Calculated properties

According to r2SCAN+rVV10, aluminum lanthanum oxynitride glass (La/(Al+La) = 0.27, N/(N+O) = 0.47) (remark: a learned potential made the glass) has a ρ of 4.28 g cm⁻³.
According to r²SCAN, orthorhombic copper gallium oxide (CuGaO3) (Pna2_1) has a mass density of 6.03 g cm⁻³, a ΔE vs. competing phases of 96 meV atom⁻¹ and a cohesive energy (E_coh) of 4.31 eV per atom.
According to r²SCAN, hexagonal hafnium arsenide (Hf5As4) (P6_3/mcm) has a mass density of 12.05 g cm⁻³, a ΔE vs. competing phases of 191 meV atom⁻¹, a cohesive energy (E_coh) of 5.70 eV per atom and a density of states at the Fermi level of 0.59 per eV per atom.
According to r²SCAN, orthorhombic V-W-Cr compound V6WCr5 (Cmmm) has a mass density of 7.99 g cm⁻³.
According to r²SCAN, tetragonal indium titanium tungsten nitride (InTiWN2) (P4/nmm) has a mass density of 9.54 g cm⁻³, a cohesive energy (E_coh) of 5.63 eV per atom and a density of states at the Fermi level of 0.47 per eV per atom.
According to r2SCAN+rVV10, trigonal nickel aluminum sulfide (NiAl2S4) (P-3m1) has a mass density of 2.96 g cm⁻³, a ΔE vs. competing phases of 15 meV atom⁻¹ and a cohesive energy (E_coh) of 4.56 eV per atom.
According to r2SCAN+rVV10, glassy Zr-Ti-Hf-Nb-O (cation ratio Zr:Ti:Hf:Nb = 57:26:12:5) (remark: a learned potential made the glass) has a ρ of 5.595 g cm⁻³, a Young's modulus of 134.390 GPa, a cation coordination number (mean) of 6.345, an average distance between bonded atoms of 2.080 Å and an energy of formation ΔEf of -3.539 eV per atom.
At the GGA-PBEsol level, monoclinic Fe2Mn2Ge2N (C2/m) shows a mass density of 8.277 g cm⁻³, an average nearest-neighbor distance ⟨dNN⟩ of 2.043 Å, a unit-cell edge length a of 11.44 Å, a unit-cell parameter b of 2.745 Å, a lattice constant c of 5.102 Å and a lattice parameter β (conventional cell) of 107.4 deg.
According to r2SCAN+rVV10, triclinic NbGaSbO5 (P-1) has a mass density of 6.03 g cm⁻³, a ΔE vs. competing phases of 78 meV atom⁻¹, a cohesive energy (E_coh) of 5.56 eV per atom and a density of states at the Fermi level of 0.02 per eV per atom.
According to r²SCAN, Ca3ZnSi2 (Pnma) has a mass density of 2.68 g cm⁻³, a ΔE vs. competing phases of 47 meV atom⁻¹, a cohesive energy (E_coh) of 3.33 eV per atom and a density of states at the Fermi level of 0.32 per eV per atom.
At the r²SCAN level, GaRuO3 (C2/m) shows a mass density of 6.61 g cm⁻³, a ΔE vs. competing phases of 126 meV atom⁻¹ and a cohesive energy (E_coh) of 4.99 eV per atom.
At the r2SCAN+rVV10 level, glassy Sn-Ge-Zn-O (cation ratio Sn:Ge:Zn = 65:22:13) (remark: a learned potential made the glass) shows a ρ of 5.90 g cm⁻³.
According to r2SCAN+rVV10, glassy Te-As-Sb (7 at.% As and 7 at.% Sb, balance Te) (remark: a learned potential made the glass) has a ρ of 5.767 g cm⁻³, a Young's modulus of 20.833 GPa, an average coordination number Z of 2.453, an average distance between bonded atoms of 2.840 Å and an energy of formation ΔEf of 0.102 eV per atom.
At the r2SCAN+U level, orthorhombic bismuth magnesium oxide (Bi2Mg6O9) (Aem2) shows a mass density of 5.94 g cm⁻³ and a ΔE vs. competing phases of 49 meV atom⁻¹.
At the r2SCAN+U level, monoclinic Mn2CaGeN4 (P2_1/c) shows a mass density of 4.89 g cm⁻³ and a ΔE vs. competing phases of 69 meV atom⁻¹.
At the r²SCAN level, LaYPt8B2 (P6/mmm) shows a mass density of 15.28 g cm⁻³, a ΔE vs. competing phases of 11 meV atom⁻¹, a cohesive energy (E_coh) of 6.36 eV per atom and a density of states at the Fermi level of 0.28 per eV per atom.
At the r²SCAN level, tetragonal strontium copper hydride (SrCuH4) (I4/mcm) shows a mass density of 3.557 g cm⁻³, an average nearest-neighbor distance ⟨dNN⟩ of 1.748 Å, a unit-cell edge length a of 5.540 Å, a lattice constant c of 9.441 Å and a mean first-shell distance at the H site of 1.607 Å.
According to r²SCAN, triclinic Hf2SiO6 (P-1) has a mass density of 8.01 g cm⁻³, a ΔE vs. competing phases of 43 meV atom⁻¹ and a cohesive energy (E_coh) of 7.35 eV per atom.
At the r²SCAN level, monoclinic calcium gallate (CaGa2O4) (C2) shows a mass density of 4.25 g cm⁻³, a ΔE vs. competing phases of 38 meV atom⁻¹ and a cohesive energy (E_coh) of 5.12 eV per atom.
According to r2SCAN+rVV10, AgAuTe2 (Immm) has a mass density of 8.81 g cm⁻³.
At the r²SCAN level, cubic lanthanum cobalt telluride (La12Co6Te) (Im-3) shows a mass density of 6.61 g cm⁻³.
According to r²SCAN, MnZnSi (P4/nmm) (remark: not the ground state) has a mass density of 5.966 g cm⁻³, an average nearest-neighbor distance ⟨dNN⟩ of 2.452 Å, a unit-cell edge length a of 3.723 Å, a lattice constant c of 5.959 Å and a mean Si-site bond distance (CN = 9) of 2.539 Å.
At the r2SCAN+rVV10 level, amorphous La90Al10 oxide (remark: a learned potential made the glass) shows a ρ of 5.97 g cm⁻³.
At the GGA-PBEsol level, NbSi (Cmcm) shows a mass density of 6.64 g cm⁻³, a ΔE vs. competing phases of 59 meV atom⁻¹ and a density of states at the Fermi level of 0.56 per eV per atom.